Calculated properties

crystal, space group, functional, remark, total spin moment [μB per formula unit]
RbTiF₅, P4/mmm, r2SCAN+U, -, 0.00
indium monoselenide, R3̄m, DFT (r2SCAN), -, 0.00
Sr2TiRuO6, Fm-3m, hybrid DFT (HSE06), -, 2.0
NaFeH₃, P6₃/mmc, PBEsol+SOC, another spin order may be lower, 1.74